Task: estimate the PET-MAD-S 1.6 (machine-learned potential) result for B11 TiCu (shear strain of +1.5% between the [110] and [001] directions).
Answer: ΔE vs. the undeformed cell 0.928 meV atom⁻¹ and stress in shear 1.385 GPa

Task: estimate the r2SCAN result for Al<sub>5</sub>PBi<sub>2</sub>Sb<sub>2</sub> in R3m, #160 ((0001)-plane biaxial strain: -0.8%).
Answer: ΔE vs. the undeformed cell 1.382 meV atom⁻¹ and average in-plane stress (σ<sub>xx</sub> + σ<sub>yy</sub>)/2 (tensile > 0) -0.987 GPa

Q: What does PBEsol give for NaAl<sub>2</sub>S<sub>3</sub>I in Cm, #8 (-2.25% biaxial strain in (001), no Poisson relaxation)?
A: The ΔE vs. the undeformed cell is 6.313 meV atom⁻¹ and the average in-plane stress (σ<sub>xx</sub> + σ<sub>yy</sub>)/2 (tensile > 0) is -1.801 GPa.

Task: estimate the EAM (force field) result for W<sub>4</sub>Ta<sub>3</sub>Mo<sub>9</sub> in Pm-3m, #221 ((110)-plane biaxial strain: +0.8%).
Answer: ΔE vs. the undeformed cell 2.781 meV atom⁻¹ and average in-plane stress (σ<sub>xx</sub> + σ<sub>yy</sub>)/2 (tensile > 0) 3.415 GPa

Task: estimate the rev-vdW-DF2 result for Hf2Sn3S2Se8 in P3m1 (+3% biaxial strain in the (0001) plane).
Answer: ΔE vs. the undeformed cell 16.51 meV atom⁻¹ and average in-plane stress (σ<sub>xx</sub> + σ<sub>yy</sub>)/2 (tensile > 0) 3.364 GPa

Task: estimate the r2SCAN+SOC result for RbLiBr2 in Immm (-0.75% uniaxial strain along [100]).
Answer: ΔE vs. the undeformed cell 0.132 meV atom⁻¹ and axial stress under uniaxial loading (tensile positive) -0.179 GPa

Task: estimate the r2SCAN result for GaB<sub>2</sub>P<sub>3</sub> in P3m1, #156 ((0001)-plane biaxial strain: -1.6%).
Answer: ΔE vs. the undeformed cell 7.342 meV atom⁻¹ and average in-plane stress (σ<sub>xx</sub> + σ<sub>yy</sub>)/2 (tensile > 0) -5.174 GPa

Q: What does r2SCAN+D3(BJ) give for Zr<sub>3</sub>S<sub>3</sub>Se<sub>2</sub>Te in Cm, #8 ((001)-plane biaxial strain: +0.75%)?
A: The ΔE vs. the undeformed cell is 1.215 meV atom⁻¹ and the average in-plane stress (σ<sub>xx</sub> + σ<sub>yy</sub>)/2 (tensile > 0) is 1.018 GPa.

Task: estimate the EAM (force field) result for Ag<sub>8</sub>Al in I4/mmm, #139 ((110)-plane biaxial strain: +1.5%).
Answer: ΔE vs. the undeformed cell 1.673 meV atom⁻¹ and average in-plane stress (σ<sub>xx</sub> + σ<sub>yy</sub>)/2 (tensile > 0) 0.986 GPa

Task: estimate the PET-OMat-S (machine-learned potential) result for B2 IrAl in Pm-3m, #221 ((111)-plane biaxial strain: +1.5%).
Answer: ΔE vs. the undeformed cell 8.120 meV atom⁻¹ and average in-plane stress (σ<sub>xx</sub> + σ<sub>yy</sub>)/2 (tensile > 0) 6.184 GPa

Task: estimate the HSE06 result for Co<sub>2</sub>NiSi<sub>3</sub>P<sub>6</sub> in C2, #5 ((010)-plane biaxial strain: +2.4%).
Answer: ΔE vs. the undeformed cell 8.980 meV atom⁻¹ and average in-plane stress (σ<sub>xx</sub> + σ<sub>yy</sub>)/2 (tensile > 0) 3.716 GPa

Task: estimate the r2SCAN result for NiPt3Si8 in Pm-3m (+1.2% biaxial strain in the (110) plane) (remark: doubtful).
Answer: ΔE vs. the undeformed cell 1.998 meV atom⁻¹